| Compound | Space group | Case | Theory | ΔE_f [eV] |
|---|---|---|---|---|
| Ag2CuNbTe4 | P-42m | neutral Cu vacancy, Cu-rich | r2SCAN+rVV10 | 1.0 |
| GeSi4O10 | F222 | neutral O monovacancy (site 2 of 3), 30-atom host supercell, chemical potentials taken from the elemental phases | MACE-MPA-0 (machine-learned potential) | 6.2 |
| TaNbRu4Co2 | Pmm2 | neutral Ru monovacancy (site 3 of 4), 32-atom host supercell, chemical potentials taken from the elemental phases | GGA-PBEsol | 2.5 |
| Ba3RuCu2O9 | P-3m1 | neutral Ru-on-Cu antisite, 30-atom host supercell, chemical potentials taken from the elemental phases | MACE-MPA-0 (machine-learned potential) | -2.8 |
| Cd2Zn5S6Te | R3m | neutral Cd monovacancy (site 2 of 2), 42-atom host supercell, chemical potentials taken from the elemental phases | r2SCAN meta-GGA | 3.7 |
| 1T-HfTe2 | P-3m1 | neutral Hf vacancy, Hf-rich | r2SCAN+rVV10 | 4.9 |